Calculated properties

- Zr$_3$Pd$_2$Zn$_7$ (R-3m, #166): DFT-r2SCAN electric field gradient (EFG) V$_{zz}$ at palladium nuclei -0.97 ×10²¹ V/m², electric field gradient asymmetry η at the palladium nucleus 0.00, absolute value of eQV_zz/h at the palladium nucleus 15.5 MHz, highest pure quadrupole resonance frequency of palladium 4.65 MHz
- KBaB$_5$O$_9$ (P2$_1$/c, #14): DFT-r2SCAN electric field gradient (EFG) V$_{zz}$ at potassium nuclei 2.35 ×10²¹ V/m², electric field gradient asymmetry η at the potassium nucleus 0.76, absolute value of eQV_zz/h at the potassium nucleus 3.42 MHz, highest pure quadrupole resonance frequency of potassium 1.87 MHz, electric field gradient (EFG) V$_{zz}$ at barium nuclei -12.1 ×10²¹ V/m², electric field gradient asymmetry η at the barium nucleus 0.85
- BaSrIn$_6$ (P-6m2, #187): DFT-r2SCAN electric field gradient (EFG) V$_{zz}$ at barium nuclei -2.12 ×10²¹ V/m², electric field gradient asymmetry η at the barium nucleus 0.00, absolute value of eQV_zz/h at the barium nucleus 12.1 MHz, highest pure quadrupole resonance frequency of barium 6.04 MHz, electric field gradient (EFG) V$_{zz}$ at strontium nuclei -1.09 ×10²¹ V/m², electric field gradient asymmetry η at the strontium nucleus 0.00
- Sc2AgSi2 (P4/mbm): DFT-r2SCAN electric field gradient (EFG) V$_{zz}$ at scandium nuclei -2.11 ×10²¹ V/m², electric field gradient asymmetry η at the scandium nucleus 0.93, absolute value of eQV_zz/h at the scandium nucleus 11.2 MHz, highest pure quadrupole resonance frequency of scandium 2.18 MHz, electric field gradient (EFG) V$_{zz}$ at silver nuclei -0.45 ×10²¹ V/m², electric field gradient asymmetry η at the silver nucleus 0.00
- CsYMnTe$_3$ (Cmcm, #63): r2SCAN+rVV10 electric field gradient (EFG) V$_{zz}$ at manganese nuclei -2.39 ×10²¹ V/m², electric field gradient asymmetry η at the manganese nucleus 0.15, absolute value of eQV_zz/h at the manganese nucleus 19.0 MHz, highest pure quadrupole resonance frequency of manganese 5.69 MHz
- Rb$_4$CdSi$_2$O$_7$ (P-1, #2): DFT-r2SCAN electric field gradient (EFG) V$_{zz}$ at cadmium nuclei 31.7 ×10²¹ V/m², electric field gradient asymmetry η at the cadmium nucleus 0.38, electric field gradient (EFG) V$_{zz}$ at silicon nuclei -3.41 ×10²¹ V/m², electric field gradient asymmetry η at the silicon nucleus 0.68
- RaPb$_3$Se$_4$ (Cmmm, #65): r2SCAN+rVV10 electric field gradient (EFG) V$_{zz}$ at radium nuclei 5.01 ×10²¹ V/m², electric field gradient asymmetry η at the radium nucleus 0.84
- SrVAsO$_6$ (P-31c, #163): DFT-r2SCAN electric field gradient (EFG) V$_{zz}$ at oxygen nuclei 6.96 ×10²¹ V/m², electric field gradient asymmetry η at the oxygen nucleus 0.37, absolute value of eQV_zz/h at the oxygen nucleus 4.31 MHz, highest pure quadrupole resonance frequency of oxygen 1.26 MHz
- C$_{10}$H$_{12}$CuN$_4$O$_6$ (P-1, #2): r2SCAN+rVV10 electric field gradient (EFG) V$_{zz}$ at copper nuclei -12.3 ×10²¹ V/m², electric field gradient asymmetry η at the copper nucleus 0.14, absolute value of eQV_zz/h at the copper nucleus 65.5 MHz, highest pure quadrupole resonance frequency of copper 32.9 MHz
- K$_2$YbCuCl$_6$ (Fm-3m, #225): r2SCAN+rVV10 electric field gradient (EFG) V$_{zz}$ at potassium nuclei -0.04 ×10²¹ V/m², electric field gradient asymmetry η at the potassium nucleus 0.00, absolute value of eQV_zz/h at the potassium nucleus 0.061 MHz, highest pure quadrupole resonance frequency of potassium 0.031 MHz, electric field gradient (EFG) V$_{zz}$ at copper nuclei -0.40 ×10²¹ V/m², electric field gradient asymmetry η at the copper nucleus 0.00
- NaLi3MnN3 (R-3): DFT-r2SCAN electric field gradient (EFG) V$_{zz}$ at nitrogen nuclei 2.91 ×10²¹ V/m², electric field gradient asymmetry η at the nitrogen nucleus 0.30, absolute value of eQV_zz/h at the nitrogen nucleus 1.44 MHz, highest pure quadrupole resonance frequency of nitrogen 1.19 MHz
- GdAg$_2$Si$_2$ (I4/mmm, #139): DFT-r2SCAN electric field gradient (EFG) V$_{zz}$ at gadolinium nuclei 4.81 ×10²¹ V/m², electric field gradient asymmetry η at the gadolinium nucleus 0.01, absolute value of eQV_zz/h at the gadolinium nucleus 148 MHz, highest pure quadrupole resonance frequency of gadolinium 73.9 MHz, electric field gradient (EFG) V$_{zz}$ at silver nuclei -3.75 ×10²¹ V/m², electric field gradient asymmetry η at the silver nucleus 0.02
- Tl$_2$CeBiS$_4$ (P2/m, #10): r2SCAN+rVV10 electric field gradient (EFG) V$_{zz}$ at bismuth nuclei 4.18 ×10²¹ V/m², electric field gradient asymmetry η at the bismuth nucleus 0.48, absolute value of eQV_zz/h at the bismuth nucleus 42.7 MHz, highest pure quadrupole resonance frequency of bismuth 6.97 MHz
- SrHfN2 (I-42d): DFT-r2SCAN electric field gradient (EFG) V$_{zz}$ at strontium nuclei 9.25 ×10²¹ V/m², electric field gradient asymmetry η at the strontium nucleus 0.00, absolute value of eQV_zz/h at the strontium nucleus 68.2 MHz, highest pure quadrupole resonance frequency of strontium 11.4 MHz, electric field gradient (EFG) V$_{zz}$ at hafnium nuclei 18.7 ×10²¹ V/m², electric field gradient asymmetry η at the hafnium nucleus 0.00
- NiIrO$_4$ (Cmmm, #65): r2SCAN+U electric field gradient (EFG) V$_{zz}$ at nickel nuclei 0.53 ×10²¹ V/m², electric field gradient asymmetry η at the nickel nucleus 0.52, absolute value of eQV_zz/h at the nickel nucleus 2.09 MHz, highest pure quadrupole resonance frequency of nickel 1.09 MHz
- YScW$_2$C$_3$ (Cm, #8): DFT-r2SCAN electric field gradient (EFG) V$_{zz}$ at yttrium nuclei -3.29 ×10²¹ V/m², electric field gradient asymmetry η at the yttrium nucleus 0.12, electric field gradient (EFG) V$_{zz}$ at scandium nuclei 1.00 ×10²¹ V/m², electric field gradient asymmetry η at the scandium nucleus 0.12, absolute value of eQV_zz/h at the scandium nucleus 5.33 MHz, highest pure quadrupole resonance frequency of scandium 1.14 MHz
- MgCo$_4$B$_4$ (P4$_2$/nmc, #137): DFT-r2SCAN electric field gradient (EFG) V$_{zz}$ at magnesium nuclei -1.59 ×10²¹ V/m², electric field gradient asymmetry η at the magnesium nucleus 0.00, absolute value of eQV_zz/h at the magnesium nucleus 7.66 MHz, highest pure quadrupole resonance frequency of magnesium 2.30 MHz, electric field gradient (EFG) V$_{zz}$ at cobalt nuclei -1.35 ×10²¹ V/m², electric field gradient asymmetry η at the cobalt nucleus 0.42
- Pb$_4$SeS$_3$ (R-3m, #166): r2SCAN+rVV10 electric field gradient (EFG) V$_{zz}$ at selenium nuclei 2.84 ×10²¹ V/m², electric field gradient asymmetry η at the selenium nucleus 0.00
- SrNiGa (C2/m, #12): DFT-r2SCAN electric field gradient (EFG) V$_{zz}$ at strontium nuclei 4.25 ×10²¹ V/m², electric field gradient asymmetry η at the strontium nucleus 0.51, absolute value of eQV_zz/h at the strontium nucleus 31.4 MHz, highest pure quadrupole resonance frequency of strontium 5.11 MHz, electric field gradient (EFG) V$_{zz}$ at nickel nuclei -0.85 ×10²¹ V/m², electric field gradient asymmetry η at the nickel nucleus 0.28
- ScZr$_2$Zn$_5$ (I4/mmm, #139): DFT-r2SCAN electric field gradient (EFG) V$_{zz}$ at scandium nuclei -1.09 ×10²¹ V/m², electric field gradient asymmetry η at the scandium nucleus 0.00, absolute value of eQV_zz/h at the scandium nucleus 5.79 MHz, highest pure quadrupole resonance frequency of scandium 1.24 MHz, electric field gradient (EFG) V$_{zz}$ at zirconium nuclei 2.73 ×10²¹ V/m², electric field gradient asymmetry η at the zirconium nucleus 0.00
- V$_2$RuIr (Immm, #71): DFT-r2SCAN electric field gradient (EFG) V$_{zz}$ at vanadium nuclei -0.87 ×10²¹ V/m², electric field gradient asymmetry η at the vanadium nucleus 0.07, absolute value of eQV_zz/h at the vanadium nucleus 1.09 MHz, highest pure quadrupole resonance frequency of vanadium 0.234 MHz, electric field gradient (EFG) V$_{zz}$ at ruthenium nuclei 1.93 ×10²¹ V/m²
- SrVSi$_2$O$_6$ (C2/c, #15): r2SCAN+U electric field gradient (EFG) V$_{zz}$ at strontium nuclei 7.77 ×10²¹ V/m², electric field gradient asymmetry η at the strontium nucleus 0.39, absolute value of eQV_zz/h at the strontium nucleus 57.3 MHz, highest pure quadrupole resonance frequency of strontium 9.43 MHz, electric field gradient (EFG) V$_{zz}$ at vanadium nuclei 0.76 ×10²¹ V/m², electric field gradient asymmetry η at the vanadium nucleus 0.17
- La2B2C3 (C2/m): DFT-r2SCAN electric field gradient (EFG) V$_{zz}$ at lanthanum nuclei 7.29 ×10²¹ V/m², electric field gradient asymmetry η at the lanthanum nucleus 0.23, absolute value of eQV_zz/h at the lanthanum nucleus 36.3 MHz, highest pure quadrupole resonance frequency of lanthanum 7.74 MHz, electric field gradient (EFG) V$_{zz}$ at boron nuclei -3.12 ×10²¹ V/m², electric field gradient asymmetry η at the boron nucleus 0.07
- CaLa$_3$Zn$_2$ (Pmc2$_1$, #26): DFT-r2SCAN electric field gradient (EFG) V$_{zz}$ at calcium nuclei -0.21 ×10²¹ V/m², electric field gradient asymmetry η at the calcium nucleus 0.54, absolute value of eQV_zz/h at the calcium nucleus 0.205 MHz, highest pure quadrupole resonance frequency of calcium 0.043 MHz
- CrTi$_3$Sn$_2$(PO$_4$)$_6$ (R3, #146): r2SCAN+U electric field gradient (EFG) V$_{zz}$ at chromium nuclei 0.064 ×10²¹ V/m², electric field gradient asymmetry η at the chromium nucleus 0.00, absolute value of eQV_zz/h at the chromium nucleus 0.232 MHz, highest pure quadrupole resonance frequency of chromium 0.116 MHz
- Zr$_4$TaAl$_3$ (I4/mcm, #140): DFT-r2SCAN electric field gradient (EFG) V$_{zz}$ at zirconium nuclei 3.86 ×10²¹ V/m², electric field gradient asymmetry η at the zirconium nucleus 0.58, absolute value of eQV_zz/h at the zirconium nucleus 16.4 MHz, highest pure quadrupole resonance frequency of zirconium 4.66 MHz, electric field gradient (EFG) V$_{zz}$ at tantalum nuclei 14.3 ×10²¹ V/m², electric field gradient asymmetry η at the tantalum nucleus 0.00
- Sc$_4$RuBi (C2/c, #15): DFT-r2SCAN electric field gradient (EFG) V$_{zz}$ at ruthenium nuclei -12.0 ×10²¹ V/m², electric field gradient asymmetry η at the ruthenium nucleus 0.16, absolute value of eQV_zz/h at the ruthenium nucleus 134 MHz, highest pure quadrupole resonance frequency of ruthenium 39.9 MHz, electric field gradient (EFG) V$_{zz}$ at bismuth nuclei 29.3 ×10²¹ V/m², electric field gradient asymmetry η at the bismuth nucleus 0.25
- ZrPtSi2 (Cmcm): DFT-r2SCAN electric field gradient (EFG) V$_{zz}$ at zirconium nuclei 3.12 ×10²¹ V/m², electric field gradient asymmetry η at the zirconium nucleus 0.82, absolute value of eQV_zz/h at the zirconium nucleus 13.3 MHz, highest pure quadrupole resonance frequency of zirconium 3.61 MHz
- Ca$_3$AgIn$_2$ (Cmmm, #65): DFT-r2SCAN electric field gradient (EFG) V$_{zz}$ at silver nuclei 2.13 ×10²¹ V/m², electric field gradient asymmetry η at the silver nucleus 0.87, electric field gradient (EFG) V$_{zz}$ at indium nuclei -1.53 ×10²¹ V/m², electric field gradient asymmetry η at the indium nucleus 0.18, absolute value of eQV_zz/h at the indium nucleus 28.5 MHz, highest pure quadrupole resonance frequency of indium 4.73 MHz
- ScMgRuPd (P4mm, #99): DFT-r2SCAN electric field gradient (EFG) V$_{zz}$ at scandium nuclei 0.84 ×10²¹ V/m², electric field gradient asymmetry η at the scandium nucleus 0.00, absolute value of eQV_zz/h at the scandium nucleus 4.49 MHz, highest pure quadrupole resonance frequency of scandium 0.963 MHz, electric field gradient (EFG) V$_{zz}$ at magnesium nuclei 0.19 ×10²¹ V/m², electric field gradient asymmetry η at the magnesium nucleus 0.00
- Mg30MnVO32 (P4/mmm): r2SCAN+U electric field gradient (EFG) V$_{zz}$ at manganese nuclei 0.18 ×10²¹ V/m², electric field gradient asymmetry η at the manganese nucleus 0.00, absolute value of eQV_zz/h at the manganese nucleus 1.44 MHz, highest pure quadrupole resonance frequency of manganese 0.431 MHz, electric field gradient (EFG) V$_{zz}$ at vanadium nuclei 0.25 ×10²¹ V/m², electric field gradient asymmetry η at the vanadium nucleus 0.00
- AuGaS$_2$ (Fdd2, #43): DFT-r2SCAN electric field gradient (EFG) V$_{zz}$ at gallium nuclei 4.20 ×10²¹ V/m², electric field gradient asymmetry η at the gallium nucleus 0.57, absolute value of eQV_zz/h at the gallium nucleus 17.4 MHz, highest pure quadrupole resonance frequency of gallium 9.15 MHz, electric field gradient (EFG) V$_{zz}$ at sulfur nuclei -8.85 ×10²¹ V/m², electric field gradient asymmetry η at the sulfur nucleus 0.55